Compound & Space group & Theory & Resistivity rise at 300 K [% per K] & Resistivity at 77 K [μΩ cm] & Resistivity of 8nm wire along best of three axes at 300 K [μΩ cm] & Current weighted mean free path at 300 K [nm] & Drude lifetime at 300 K [fs] & Electronic thermal conductivity by Wiedemann Franz at 300 K [W/(m K)] \\
\hline
ordered Ba₀.₅Sr₀.₅Si & No. 38 & DFT-r2SCAN & 0.37 & 7.5 & 47 & 10 & 23 & 14 \\